Compound, Space group, Case, Method, Remark, Result, lab value
K2NiF4-type AlNdCaO4, I4mm, -, HSE06 hybrid DFT, 4f moments left out, net magnetic moment 0.00 μB per atom, -
Al2InGa4N7, R3m, -, r²SCAN+rVV10, -, calculated smallest direct gap 2.238 eV, -
Mg2Ag6Al, P42/mnm, -, r2SCAN meta-GGA, -, permittivity at 633 nm (ε1) -17; permittivity at 633 nm (ε2) 11, -
Al3N2As, R32, -, HSE06 hybrid DFT, -, calculated smallest direct gap 2.849 eV, -
YZnAl2, Cmcm, -, r2SCAN meta-GGA, -, wavelength (dip in reflectance) 550 nm; reflectance (dip in reflectance) 52 %, -
cubic Y2O3, Ia-3, vacancy of Y next to interstitial H, PBE0, the host may rearrange around v_Y–H_i(+1), binding energy (positive if they attract) (v_Y(0) + H_i(+1) → v_Y–H_i(+1)) 1.17 eV, -
Ni2LaMgSi2, P-3m1, "neutral magnesium-on-lanthanum antisite defect, supercell size: 24 atoms, reference: pure elements", r2SCAN meta-GGA, -, formation energy 2.62 eV, -
B3 beryllium sulfide, -, "substitutional antimony impurity at the sulfur site, 1/27 substitution", r²SCANh, -, calculated widest gap near the Fermi level 2.169 eV; calculated gap between filled and empty levels 0.000 eV; net spin moment of the cell 1 μB; largest spin moment on one atom 0.435 μB, undoped BeS (F-43m): band gap = 5.5 eV
AlMg2AgSe4, I-42m, substitutional silicon impurity at the aluminum site, r²SCAN+rVV10 with HSE06 band edges, -, unpaired electrons (charge +1) 0.00; unpaired electrons (charge 0) 1; unpaired electrons (charge -1) 0.00, -
InNiSc2, P4/mmm, -, r2SCAN meta-GGA, -, quadrupole coupling size (Ni) 1.84 MHz; highest NQR line (Ni) 0.921 MHz; field gradient Vzz (In) -8.31 ×10²¹ V/m²; field gradient's asymmetry (In) 0.00; quadrupole coupling size (In) 155 MHz; highest NQR line (In) 25.8 MHz, -
YGe3, Cmcm, +2% uniaxial strain along [010], r2SCAN meta-GGA, -, "density of states within about 0.2 eV of the Fermi level 0.280 states/eV per atom; energy relative to the unstrained cell 3.243 meV/atom; uniaxial stress, positive in tension 2.469 GPa", -
Ti5S4, I4/m, -, r2SCAN meta-GGA, -, mean Bader charge (Ti) 1.16 e; mean Bader charge (S) -1.45 e, -
NiFe3P2, Pmc21, -, r²SCAN + spin-orbit coupling, -, magnetic anisotropy constant 0.25 MJ/m³; magnetic anisotropy energy 0.034 meV per magnetic atom; magnetic anisotropy field 0.87 T; magnetic hardness parameter 0.77; bound on the energy product 105 kJ/m³; spin magnetisation 0.73 T, -
ruthenium(0001)/monolayer tin monosulfide junction, -, -, r²SCAN+rVV10, the sheet didn't stay whole, unrelaxed work of separation 2.972 J/m²; spacing 2.366 Å; work function of the contact 5.078 eV; change of vacuum level on adding the sheet -0.717 eV, -
Sc5ZrCo4, P4/mmm, -, r2SCAN meta-GGA, -, "electrons per atom (filled shells, Sc 3d) 2.0; band centre from the Fermi level (filled shells, Sc 3d) -1.55 eV; electrons per atom (filled shells, Zr 4d) 3.3; band centre from the Fermi level (filled shells, Zr 4d) -0.98 eV; electrons per atom (filled shells, Co 3d) 7.9; band centre from the Fermi level (filled shells, Co 3d) -1.64 eV", -
Sc2Ba2O5, P21/c, -, r2SCAN meta-GGA, -, volume 21.9 Å³ per atom, -
RuMn3Y2Ge4, P-4m2, -, r2SCAN meta-GGA, -, mean Bader basin volume (Y) 15.8 Å³; mean Bader basin volume (Mn) 13.7 Å³; mean Bader basin volume (Ru) 20.0 Å³; mean Bader basin volume (Ge) 21.1 Å³, -
PdRuSr2N, P4/mmm, -, r2SCAN meta-GGA, -, colour CIELAB (L*) 75; colour CIELAB (a*) 2; colour CIELAB (b*) 1; colour CIELAB (C*) 2, -
Tl3K6Cl14, P3, -, r²SCAN+rVV10, -, distance to the next valence band of its spin 1.84 eV, -
Au5Ti2As2, I4/mmm, -, r²SCAN+rVV10, -, density 12.54 g/cm³; energy above competing phases 224 meV/atom; cohesive energy 4.15 eV/atom; states at Fermi level 0.42 per eV per atom, -
SnSrS2, Cm, holes, HSE06 + spin-orbit coupling, -, "highest power factor over relaxation time (with a coefficient of at least 100 microvolt per K, 300 K) 3.5 ×10¹⁰ W/(m K² s); highest power factor over relaxation time (with a coefficient of at least 100 microvolt per K, 600 K) 11 ×10¹⁰ W/(m K² s); highest power factor over relaxation time (with a coefficient of at least 100 microvolt per K, 900 K) 39 ×10¹⁰ W/(m K² s)", -
TiCaTeO6, P312, tellurium-on-titanium antisite defect, HSE06 hybrid DFT, further charges may be stable, transition level above valence band (+2/0) 2.97 eV; transition level below conduction band (+2/0) 1.32 eV, -
Pt2TaS2Se4, P3m1, -, HSE06 hybrid DFT, doubtful: it includes the strain energy of another functional's geometry, formation energy -0.61 eV per atom, -
InZnSr4, P4/mmm, -, HSE06 hybrid DFT, without LO-TO splitting, highest zone-center phonon frequency 114 cm⁻¹, -